LiAgGa2Te4 (I-4, no. 82)
functional: PBEsol
remark: doubtful
ε_s: 11.8

Sr5Se4Te (I4/m, no. 87)
functional: r2SCAN
Debye temperature (elastic): 257.1 K

YRhPtSi2 (P4/nmm, no. 129)
functional: r2SCAN
remark: metallic, and in good metals electrons carry most of the heat
K/G: 2.28
speed of sound (longitudinal): 5.55 km s⁻¹
transverse acoustic velocity: 2.92 km s⁻¹
Debye-averaged speed of sound: 3.27 km s⁻¹
T_D: 380 K
κ_L,min: 0.97 W/m·K

Ta2NbGe2 (P4/mbm)
functional: PBEsol
B_0: 200 GPa

CuBSeS (I212121, no. 24)
functional: r2SCAN
energy offset between the first and second valence bands: 0.09 eV

Ba2CrThTe7 (Pnma, no. 62)
functional: r²SCAN+rVV10
V_zz at the Cr nucleus: 1.47 ×10²¹ V/m²
electric field gradient asymmetry η at the chromium nucleus: 0.67
size of the Cr NMR quadrupolar coupling C_Q: 5.32 MHz
Cr NQR frequency ν_NQR (highest line): 2.85 MHz
V_zz at the Th nucleus: -13.0 ×10²¹ V/m²
electric field gradient asymmetry η at the thorium nucleus: 0.97

SrMgGe (P4/nmm, no. 129), at 300 kelvin
functional: r2SCAN
phonon thermal conductivity along the a axis: 4.9 W/m·K
LTC along the b-axis: 4.9 W/m·K
lattice thermal conductivity along the c axis: 4.0 W/m·K

Pu2F5 (C2/c, no. 15)
functional: r²SCAN shifted to the HSE06 gap
n (λ = 589 nm, E at 24° to a): 0.74
index of refraction along b at a wavelength of 589 nm: 0.66
refractive index (589 nm, 13° from c): 1.81

BaIn6Ge2 (P4/mmm)
functional: r2SCAN
abs. cross section per particle volume (small sphere in water, 400–700 nm): 9.5 μm²/μm³
abs. cross section per particle volume (small sphere in water, 700–1350 nm): 2.5 μm²/μm³

Co3Rh2Ir4 (C2/m), 193Ir Mössbauer spectrum
functional: r2SCAN
mean isomer shift δ with respect to metallic iridium: 0.59 mm/s

C16H16Cl2O2Sn (Cc, no. 9)
functional: r²SCAN+rVV10
theoretical direct gap E_g^dir: 4.29 eV
theoretical fundamental gap including spin–orbit effects: 4.27 eV

K3Na3CuBr8 (C2/m, no. 12)
functional: r²SCAN+U+rVV10
ΔE_hull: 45 meV/atom
ρ: 3.22 g cm⁻³

LaNi3Zn2 (P6/mmm, no. 191)
functional: r2SCAN
number of 3d electrons per zinc atom in filled states: 9.9
DOS-weighted average of E − E_F over occupied Zn 3d states: -7.51 eV

PaCo2Ni (P4/mmm, no. 123)
functional: r2SCAN
average volume per atom: 13.6 A^3/atom

TiNbAs (P4/nmm, no. 129), keeping the TiNbSb lattice
functional: r2SCAN
D(E) averaged from about 0.2 eV below to about 0.2 eV above E_F: 0.659 states/eV per atom

Ra3Ti2S7 (I4/mmm)
functional: r²SCAN+rVV10
theoretical band gap E_g: 0.15 eV